ordered HfPtZn0.5Hg0.5 [No. 12], +0.8% biaxial strain in the (001) plane
functional: SevenNet-l3i5 (machine-learned potential)
energy relative to the unstrained cell: 1.091 meV/atom
mean in-plane stress, positive in tension: 1.201 GPa

Ga2S2Te [No. 109], -0.5% uniaxial strain along [100]
functional: GGA-PBEsol
energy relative to the unstrained cell: 0.147 meV/atom
uniaxial stress, positive in tension: -0.273 GPa

yttrium aluminum fluoride YAlF6 [No. 225], -3% biaxial strain in the (001) plane
functional: revTPSS
energy relative to the unstrained cell: 28.43 meV/atom
mean in-plane stress, positive in tension: -9.312 GPa

niobium selenide Nb5Se4 [No. 87], +0.75% shear strain between [001] and [100]
functional: PET-OMat-S (machine-learned potential)
energy relative to the unstrained cell: 0.219 meV/atom
shear stress: 0.482 GPa

Hg3SSe2 [No. 156], +1% uniaxial strain along [0001]
functional: GGA-PBEsol
energy relative to the unstrained cell: 0.520 meV/atom
uniaxial stress, positive in tension: 0.619 GPa

Y2WMoGe2C [No. 8], -1.5% uniaxial strain along [001]
functional: GGA-PBEsol
energy relative to the unstrained cell: 1.982 meV/atom
uniaxial stress, positive in tension: -2.181 GPa

cesium tin mercury bromide Cs2SnHgBr6 [No. 148], +3.6% biaxial strain in the (0001) plane
functional: GGA-PBEsol
energy relative to the unstrained cell: 8.649 meV/atom
mean in-plane stress, positive in tension: 1.085 GPa

aluminum arsenide AlAs, +3.6% shear strain between [001] and [110]
functional: GFN1-xTB (tight binding)
energy relative to the unstrained cell: 3.319 meV/atom
shear stress: 1.364 GPa

Al3BP3As [No. 25], +0.75% biaxial strain in the (001) plane
functional: mBEEF
energy relative to the unstrained cell: 1.035 meV/atom
mean in-plane stress, positive in tension: 1.239 GPa

indium sulfide InS [No. 58], +0.8% biaxial strain in the (001) plane
functional: GGA-PBEsol
remark: doubtful: it relaxed to a cell whose proportions differ from the given one's by over 8%
energy relative to the unstrained cell: 0.686 meV/atom
mean in-plane stress, positive in tension: 0.721 GPa

calcium zinc phosphide CaZn2P2 [No. 164], +3% biaxial strain in the (0001) plane, other dimensions held
functional: PET-OMat-S (machine-learned potential)
energy relative to the unstrained cell: 17.26 meV/atom
mean in-plane stress, positive in tension: 4.433 GPa

Ga3AlP4 [P-4m2], +0.75% biaxial strain in the (001) plane
functional: LAK
energy relative to the unstrained cell: 1.271 meV/atom
mean in-plane stress, positive in tension: 1.168 GPa

Heusler Co2MnGa [Fm-3m], +3.6% biaxial strain in the (001) plane
functional: PET-OMat-S (machine-learned potential)
energy relative to the unstrained cell: 21.89 meV/atom
mean in-plane stress, positive in tension: 8.078 GPa

gallium aluminum arsenide GaAl2As3 [No. 156], -1% biaxial strain in the (10-10) plane
functional: PET-MAD-S 1.6 (machine-learned potential)
energy relative to the unstrained cell: 1.889 meV/atom
mean in-plane stress, positive in tension: -1.378 GPa

beta-HfMo2O8 [No. 15], -1% biaxial strain in the (001) plane
functional: PET-OMAD-S (machine-learned potential)
energy relative to the unstrained cell: 1.583 meV/atom
mean in-plane stress, positive in tension: -2.039 GPa

potassium barium bismuth oxide KBa2BiO5 [No. 71], -2% biaxial strain in the (010) plane
functional: MACE-MPA-0 (machine-learned potential)
energy relative to the unstrained cell: 7.450 meV/atom
mean in-plane stress, positive in tension: -3.070 GPa